- Mg$_5$Ti$_2$Si$_2$C (P-3m1, no. 164): r2SCAN volume of the conventional unit cell 175.1 Å³, number of atoms in the cell 10
- Ba$_2$CaH$_6$ (P-3m1, no. 164): r2SCAN cell volume V 145.5 Å³, number of formula units Z 1, volume per atom 16.16 Å³
- MnAu$_7$ (I4/mmm, no. 139): r²SCAN-L unit-cell volume (16 atoms) 284.3 Å³
- BaCaBiH (P-6m2, no. 187): SCAN+rVV10 unit-cell volume 115.7 Å³, number of atoms in the cell 4, volume per atom 28.93 Å³
- Mg$_2$Ga$_2$Se$_2$S$_3$ (P-3m1, no. 164): r²SCAN+rVV10 cell volume (Z = 1) 191.9 Å³
- C$_{10}$H$_8$Cl$_2$O$_3$ (Cc, no. 9): r²SCAN+rVV10 volume of the unit cell 973.4 Å³, number of formula units Z 4
- Mg$_4$Pd$_3$Cd (R-3m, no. 166): PBEsol unit-cell volume (hexagonal axes, Z = 3) 397.8 Å³
- MnFe$_6$Pt (Cmmm, no. 65): PET-OMat-S (machine-learned potential) unit-cell volume 193.1 Å³, number of atoms in the cell 16
- SrY$_3$Zn$_2$ (P4/mmm, no. 123): PET-OMAD-S (machine-learned potential) volume of the unit cell (6 atoms) 164.7 Å³, volume per atom 27.45 Å³
- In4P3Sb (I-42m): LDA cell volume V (16 atoms) 425.1 Å³
- LaPdAuInSb (P4/nmm, no. 129): r2SCAN unit cell volume (10 atoms) 234.1 Å³
- rutile (titanium dioxide): MACE-MPA-0+D3(BJ) (machine-learned potential) cell volume 62.86 Å³, number of formula units Z 2, volume per atom 10.48 Å³
- Zr$_2$CB (P4/mmm, no. 123): MACE-MPA-0 (machine-learned potential) cell volume (Z = 1) 56.17 Å³
- LaNiCl (R-3m, no. 166): r²SCAN+rVV10 unit cell volume (hexagonal axes) 445.3 Å³, number of formula units Z 6
- boron nitride (P6$_3$/mmc, no. 194): r2SCAN conventional cell volume 37.32 Å³, number of atoms in the cell 4
- Ba$_2$SrSn$_6$ (P-31m, no. 162): r2SCAN unit cell volume (9 atoms) 315.2 Å³
- Ca$_4$Cu$_2$S$_5$O (C2/m, no. 12): r2SCAN volume of the unit cell 466.8 Å³, number of formula units Z 2
- Cs$_3$BC$_7$ (R-3m, no. 166): r²SCAN+rVV10 conventional cell volume (hexagonal axes, 66 atoms) 2051 Å³
- HfZr$_2$Se$_3$Te$_3$ (Cm, no. 8): BEEF-vdW conventional cell volume (18 atoms) 547.7 Å³, volume per atom 30.43 Å³
- CsCl-type cobalt monosilicide (Pm-3m, no. 221): LDA conventional cell volume 20.23 Å³, number of formula units Z 1
- La$_{12}$Co$_5$Ru (C2/m, no. 12): r²SCAN+rVV10 volume of the unit cell 1078 Å³, number of atoms in the cell 36
- Au3Mg2 (P-3m1): PBEsol unit cell volume (Z = 1) 97.92 Å³
- zircon-type scandium arsenate (I4$_1$/amd, no. 141): r²SCAN+D4 unit cell volume 274.6 Å³, number of formula units Z 4
- CdHgZn$_2$Te$_2$Se$_2$ (P2, no. 3): HSE06 volume of the conventional unit cell 231.8 Å³, number of formula units Z 1
- K$_2$UWO$_6$ (I4/mmm, no. 139): r²SCAN+U unit cell volume 284.4 Å³, number of formula units Z 2
- Ag$_3$Sc(AsO$_4$)$_2$ (C2/m, no. 12): r2SCAN cell volume (28 atoms) 373.8 Å³
- BSi$_2$P (I-42d, no. 122): SevenNet-l3i5 (machine-learned potential) conventional cell volume 251.5 Å³, number of formula units Z 4
- Ta$_3$V$_5$O$_{20}$ (P1, no. 1): r²SCAN+U unit cell volume 449.4 Å³, number of formula units Z 1
- MgScIrNi (F-43m): r²SCAN+rVV10 cell volume 240.9 Å³, number of formula units Z 4, volume per atom 15.06 Å³
- BaNiSnGe$_2$ (I4mm, no. 107): r2SCAN cell volume 221.1 Å³, number of atoms in the cell 10, volume per atom 22.11 Å³
- NaLa$_8$H$_8$S$_6$ (R-3m, no. 166): r2SCAN volume of the unit cell (hexagonal axes, Z = 3) 1352 Å³
- Zn2Mn2AsSb (P4mm): PBEsol unit cell volume 92.98 Å³, number of formula units Z 1, volume per atom 15.50 Å³